Simulation summary

Within SevenNet-l3i5 (machine-learned potential), B19 TiPd (Pmma) (-3.6% uniaxial strain along [100], other dimensions held) is found to have an E_strained − E_unstrained of 14.68 meV atom⁻¹ and a uniaxial tensile stress (negative in compression) of -8.636 GPa.
Ga3Ru2 (No. 139) (-0.75% uniaxial strain along [100]) was studied in DFT (PBEsol), where its lowest zone-centre optic mode frequency (negative when imaginary) equals 111.0 cm-1.
InCaAs (No. 129) was studied in r²SCAN+rVV10, where its density of states at the Fermi energy equals 0.28 per eV per atom.
Within r2SCAN meta-GGA, Ba2Pd2Au (C2/m) is found to have a Ba 5d partial density of states at the Fermi level per eV per Ba atom of 0.29, a Pd 4d partial density of states at the Fermi level per eV per Pd atom of 0.13 and an Au 5d partial density of states at the Fermi level per eV per Au atom of 0.053.
Within r2SCAN meta-GGA, Ag6MgCa5 (No. 71) is found to have an interband part of Im ε(ω) at a photon energy of 3 eV of 3.0 and an interband part of Im ε(ω) at a photon energy of 5 eV of 3.0.
Within r²SCAN shifted to the HSE06 gap, In3ScF6 (No. 87) is found to have a long-wavelength limit of the optical refractive index n∞ of 1.96, an optical dielectric constant of 3.86, a refractive index at 589 nm of 2.07, a zero-frequency electronic birefringence Δn(0) of 0.017, a birefringence (λ = 589 nm) of 0.024 and an Abbe value of 12.
a ZrRu (111) [Pm-3m]/MoTe2 (0001) [P63/mmc] stack was studied in r²SCAN+rVV10, where its shortest nearest-neighbor distance across the interface equals 2.60 Å and its interfacial dipole equals -0.15 eV.
Within r2SCAN meta-GGA, Zn3Pt2Zr (No. 191) is found to have a plasma frequency ωp of 4.84 eV, a square root of the mean-square Fermi velocity of 4.97 ×10⁵ m/s, a ρ·λ of 12.5 ×10⁻¹⁶ Ω m², a lowest Drude plasma frequency of 3.39 eV, a ħω_p (max) of 6.87 eV and a ρλ along the most favorable axis of 6.97 ×10⁻¹⁶ Ω m².